Computed values

formula & space group & case & method & result \\
\hline
film of Mg3P2 (110) on Li2Se (110) & - & - & r²SCAN+rVV10 with HSE06 band edges & Ev(film) - Ev(substrate) 0.757 eV; Ec(film) - Ec(substrate) -0.689 eV \\
Mg4CrRh5 & P4/mmm & - & r²SCAN & plasma frequency ωp 4.50 eV; root-mean-square Fermi velocity 4.67 ×10⁵ m/s; ρ·λ 12.3 ×10⁻¹⁶ Ω m²; ωp,min 3.21 eV; maximum Drude plasma frequency 5.03 eV; best-axis ρλ 10.1 ×10⁻¹⁶ Ω m² \\
Li4RhF7 & F-43m & - & HSE06 & calculated smallest valence-to-conduction band separation at the same k-point 4.30 eV; calculated band gap with SOC 4.19 eV; calculated min. direct gap (incl. SOC) 4.19 eV \\
Hf4RuAlC2 & P-6m2 & - & PET-OMat-S (machine-learned potential) & K0 152 GPa \\
Ca2B2SiO7 & P-421m & -1% uniaxial strain along [100] & GW (G0W0 from PBEsol) & calculated bandgap energy 8.33 eV \\
In2BrCl & Amm2 & - & HSE06 & calculated smallest valence-to-conduction band separation at the same k-point 1.69 eV; calculated band gap with SOC 1.23 eV \\
film of PbCl2 (100) on Ge (100) & - & - & r²SCAN+rVV10 with HSE06 band edges & Ev(film) - Ev(substrate) -2.85 eV; Ec(film) - Ec(substrate) 0.741 eV \\
LaPd7As2 & I4/mmm & - & r²SCAN & volume 17.6 A^3/atom \\